[r²SCAN+D3(BJ)] In2AlGaSe6 (R3m), 2 + 2 superlattice: hole effective mass m_h* harmonically averaged over directions = 0.862 m_0
[DFT-r2SCAN] Mg2Zn5S5Se2 (R3m): hole effective mass m_h* harmonically averaged over directions = 0.475 m_0
[rev-vdW-DF2] α-tin(II) selenide, -1.5% uniaxial strain parallel to [001]: hole effective mass m_h* harmonically averaged over directions = 0.253 m_0, E_strained − E_unstrained = 0.510 meV atom⁻¹, uniaxial stress (tension positive) = -0.385 GPa; vs lab value: unstrained SnSe (orthorhombic, Pnma): hole mass = 0.15 m_e (density-of-states)
[HLE17] barium indate (Ima2) (remark: doubtful): hole effective mass m_h* harmonically averaged over directions = 0.924 m_0
[DFT-r2SCAN] RbCaSbI6 (P312) (remark: doubtful): hole effective mass m_h* harmonically averaged over directions = 7.599 m_0
[rVV10] C6H6O7 (P2_12_12_1), at 1 gigapascals (remark: doubtful): hole effective mass m_h* harmonically averaged over directions = 8.365 m_0
[r²SCAN+rVV10] Sn2TeSe6 (C2/m): hole effective mass m_h* harmonically averaged over directions = 0.524 m_0
[SCAN+rVV10] Sn4Se7S (R3m) (remark: doubtful): hole effective mass m_h* harmonically averaged over directions = 0.750 m_0
[r²SCAN+D3(BJ)] Al2SeSCl2 (Pm) (remark: doubtful): hole effective mass m_h* harmonically averaged over directions = 0.894 m_0
[r²SCAN+D3(BJ)] C10H8N2S2 (P2_1/c), at 1 gigapascals: hole effective mass m_h* harmonically averaged over directions = 1.147 m_0
[r²SCAN+rVV10] C10H14O4Pt (P-1) (remark: doubtful): hole effective mass m_h* harmonically averaged over directions = 2.190 m_0
[DFT-r2SCAN] Y4C3 (I-43d), at 1.5 gigapascals: hole effective mass m_h* harmonically averaged over directions = 0.206 m_0
[GLLB-SC] Ba2TiSnO6 (P4/mmm) (remark: doubtful): hole effective mass m_h* harmonically averaged over directions = 1.371 m_0
[r²SCAN+D3(BJ)] tetrafluorosilane (C2/c), (001) in-plane biaxial strain of +2% (remark: doubtful): hole effective mass m_h* harmonically averaged over directions = 7.105 m_0
[DFT-PBEsol] NaCuHgSiS4 (I-4): hole effective mass m_h* harmonically averaged over directions = 1.486 m_0
[HLE16] strontium orthogermanate (Ama2) (remark: doubtful): hole effective mass m_h* harmonically averaged over directions = 1.765 m_0
[vdW-DF3-opt2] Mg4S2SeTe (I-42m) (remark: doubtful): hole effective mass m_h* harmonically averaged over directions = 0.857 m_0
[GLLB-SC] α-boron (R-3m): hole effective mass m_h* harmonically averaged over directions = 0.288 m_0; vs lab value: B (β-rhombohedral, R-3m): hole mass = 1.8 m_e
[HSE06+D3(BJ)] La2YF3At6 (Cm): hole effective mass m_h* harmonically averaged over directions = 0.471 m_0, G_VRH = 17.14 GPa, isotropic Young's modulus in the Voigt–Reuss–Hill (VRH) scheme = 43.84 GPa, Γ-point frequency of the computational cell's topmost phonon branch = 281.4 cm⁻¹, alloy formation enthalpy from the R3m parent compounds LaFAt2 and YFAt2 = 3.877 meV atom⁻¹, Poisson's ratio (Hill) = 0.279
[MS1] RbBa2SbO (P4/mmm): hole effective mass m_h* harmonically averaged over directions = 0.285 m_0
[r²SCAN+D3(BJ)-ATM] Li6NO5I (F-43m) (remark: doubtful): hole effective mass m_h* harmonically averaged over directions = 2.924 m_0
[LDA (VWN)] AcFBrI (R3m), 2D form, 2-layer: hole effective mass m_h* harmonically averaged over directions = 0.684 m_0
[DFT-PBEsol] BaSnS2 (P2_1/m): hole effective mass m_h* harmonically averaged over directions = 0.364 m_0, G_VRH = 15.17 GPa, isotropic Young's modulus in the Voigt–Reuss–Hill (VRH) scheme = 39.70 GPa, Poisson's ratio (Hill) = 0.308, polycrystalline P-wave velocity = 3.411 km s⁻¹
[r²SCAN+D3(BJ)] Fr4K2I5Br (C2/m) (remark: doubtful): hole effective mass m_h* harmonically averaged over directions = 1.446 m_0
[rVV10] Lu2CCl2 (P-3m1), on the lattice of Sc2CCl2: hole effective mass m_h* harmonically averaged over directions = 0.903 m_0, G_VRH = 42.95 GPa, isotropic Young's modulus in the Voigt–Reuss–Hill (VRH) scheme = 111.3 GPa, elastic tensor component C11 = 208.0 GPa, elastic tensor component C12 = 67.28 GPa
[DFT (LDA)] C18H15IF3NO (P1) (remark: doubtful): hole effective mass m_h* harmonically averaged over directions = 2.857 m_0
[DFT-PBEsol] AlHfTaO6 (P42nm), on the lattice of AlGeTaO6: hole effective mass m_h* harmonically averaged over directions = 1.842 m_0
[DFT-r2SCAN] SiS2-type beryllium iodide: hole effective mass m_h* harmonically averaged over directions = 2.080 m_0
[DFT-PBEsol] In2ScAlO6 (C2/m): hole effective mass m_h* harmonically averaged over directions = 1.218 m_0, G_VRH = 89.05 GPa, isotropic Young's modulus in the Voigt–Reuss–Hill (VRH) scheme = 229.2 GPa, Poisson's ratio (Hill) = 0.287, polycrystalline P-wave velocity = 7.043 km s⁻¹
[GAM] Ba2Ca2SiGeO8 (Pm) (remark: doubtful): hole effective mass m_h* harmonically averaged over directions = 2.952 m_0
[PBEsol+SOC] Rb2BeCdAs2 (P-4m2) (remark: doubtful: the gap is so narrow that the bands may be inverted): hole effective mass m_h* harmonically averaged over directions = 0.363 m_0
[WC+SOC] CsRbAgP (Ama2): hole effective mass m_h* harmonically averaged over directions = 1.716 m_0